Computed values

Compound, Symmetry, Functional, Remark, Magnetic moment [μB per formula unit]
Sr2Ga2O5, Ima2, DFT-r2SCAN, -, 0.00
GdScAl6, Fm-3m, DFT-r2SCAN, -, 0.00
Ga2TeSe2, I41md, r2SCAN+rVV10, -, 0.00
PtSeO5, P3, r2SCAN+rVV10, the magnetic order is undecided, 0.33
TaFe3, Pm-3m, MS-B86bl, another spin order may be lower, 2.83
MnGa2O4, C2/m, DFT-PBEsol, not the ground state, 5.00
Fe6BSiGe, P-6, MGGAC, another spin order may be lower, 13.62
NiCo3Te8, P-3m1, DFT-r2SCAN, -, 0.00
Ca5Hg3, I4/mcm, DFT-PBE, -, 0.00
TcCoAl4, Cmmm, DFT-r2SCAN, -, 0.00
Fe6PtNi, P-6m2, DFT (LDA), another spin order may be lower, 16.88
Cu2AuSbSe4, I-42m, r2SCAN+rVV10, -, 0.00
Cu2GeTe3, Pm, r2SCAN+rVV10, -, 0.00
Pb4SnSe5, I4/m, r2SCAN+rVV10, -, 0.00
CrPt2Al4, R-3m, optB88-vdW, -, 0.00
ZnVO3, Cmcm, SOGGA, -, 1.0
Sr2RuN2, C2/m, DFT-r2SCAN, -, 0.00
Co3Pt2Pd2Ni, P-4m2, AM05, another spin order may be lower, 8.05
ZnSiSbAs, Cc, DFT-HSE06, -, 0.00
TlLuOS, P6_3mc, r2SCAN+rVV10, -, 0.00
Ca9Sn3N2, P-3m1, DFT-r2SCAN, -, 0.95
TbCuGe, P6_3mc, DFT-PBEsol, other calculations of this phase find no net moment, 5.98
Lu3MgCu4Sn4, P-43m, DFT-r2SCAN, -, 0.00
CaNi2O4, P2/c, PBE+U, -, 2.00
V3AsN, Cmcm, DFT-r2SCAN, -, 0.00
VReS3Te, P3m1, PBE+D3(BJ), another spin order may be lower, 0.68
Ru3Cu2Co2, C2/m, DFT (LDA), another spin order may be lower, 2.20
NaCuO, Cmcm, rev-vdW-DF2, -, 0.00
FeMn3Zn4, P4/mmm, DFT-PBE, another spin order may be lower, 10.50
Ca9Nb7O24, P-1, DFT-r2SCAN, -, 0.77
NaCe5S8, I-4, DFT-r2SCAN, -, 3.00
UAs2, P4/nmm, HSEsol, in its own antiferromagnetic order, 0.00